DFT results

Formula & Symmetry & Case & Method & Longest O–neighbour distance in the first coordination sphere [Å] & Lattice strain perpendicular to the (001) planes [%] \\
\hline
orthorhombic WTiO5 & #31 & -0.8% biaxial strain parallel to (001) & DFT (PBE) & 2.020 & 0.679 \\